GdHgGa (P63/mmc), -1% uniaxial strain along [1-100]; PBEsol; density of electronic states g(E) within roughly 0.2 eV on either side of the Fermi level 0.590 states/eV per atom; spin polarization near the Fermi level -18.29 %; maximum local spin moment 6.889 μB; energy difference ΔE with respect to the unstrained lattice 0.995 meV per atom; longitudinal stress in uniaxial tension (+) or compression (−) -1.239 GPa
monoclinic iron copper phosphide FeCuP$_6$ (No. 12); r²SCAN; DOS at the Fermi level 0.32 per eV per atom